First-principles data

compound; symmetry; functional; remark; energy relative to the composition-weighted average of ZrB2 and ZrAl2 in their P6/mmm forms [meV/atom]
Zr4Al5B3; P-6m2, #187; HSE12s; doubtful: the cell and its end members may not have kept one structure; 292.6